First-principles data

With r2SCAN, we obtain for YIr4Zn8 (I4/mmm) an optical dielectric constant (real part, 633 nm) of -4.5 and an imaginary part of the dielectric function at 633 nm of 7.8.
With r2SCAN, we obtain for Hf2WMn3 (R-3m) an optical dielectric constant (real part, 633 nm) of 7.1 and an imaginary part of the dielectric function at 633 nm of 29.
Calculations on Pt5P2 (C2/c) with r2SCAN yield an imaginary part of the dielectric function at 633 nm of 23.
With r2SCAN, we obtain for Sc5Mg2Cu2Ag (P4/mbm) an optical dielectric constant (real part, 633 nm) of -4.0 and an imaginary part of the dielectric function at 633 nm of 14.
Calculations on Ac2Ag2In (Cmmm) with r2SCAN yield an optical dielectric constant (real part, 633 nm) of -2.9 and an imaginary part of the dielectric function at 633 nm of 16.
Calculations on BaScSi (P4/nmm) with r2SCAN yield an optical dielectric constant (real part, 633 nm) of 11 and an imaginary part of the dielectric function at 633 nm of 14.
With r2SCAN, we obtain for Hf2V2C3 (C2/m) an optical dielectric constant (real part, 633 nm) of -0.12 and an imaginary part of the dielectric function at 633 nm of 18.
With r2SCAN, we obtain for NiSn (Pbam) an optical dielectric constant (real part, 633 nm) of -1.4 and an imaginary part of the dielectric function at 633 nm of 17.
Calculations on Sc3PtC (Imma) with r2SCAN yield an optical dielectric constant (real part, 633 nm) of 8.5 and an imaginary part of the dielectric function at 633 nm of 12.
Calculations on BiCoRhO6 (P312) with r²SCAN+U yield an optical dielectric constant (real part, 633 nm) of 0.50 and an imaginary part of the dielectric function at 633 nm of 4.0.
Calculations on YMgAl3 (Cmcm) with r2SCAN yield an optical dielectric constant (real part, 633 nm) of 1.5 and an imaginary part of the dielectric function at 633 nm of 27.
With r2SCAN, we obtain for BaLaIn2Sn2 (P-3m1) an optical dielectric constant (real part, 633 nm) of 8.6 and an imaginary part of the dielectric function at 633 nm of 18.
Calculations on Sr2Zn4InGa3 (P-4m2) with r2SCAN yield an optical dielectric constant (real part, 633 nm) of -2.2 and an imaginary part of the dielectric function at 633 nm of 15.
With r2SCAN, we obtain for Li8HgGa2 (R-3m) an optical dielectric constant (real part, 633 nm) of -13 and an imaginary part of the dielectric function at 633 nm of 4.5.
With r2SCAN, we obtain for Ti4InGe7 (I-4m2) an optical dielectric constant (real part, 633 nm) of 10 and an imaginary part of the dielectric function at 633 nm of 30.
Calculations on SrNiZrS3 (Cmcm) with r2SCAN yield an optical dielectric constant (real part, 633 nm) of 7.8 and an imaginary part of the dielectric function at 633 nm of 11.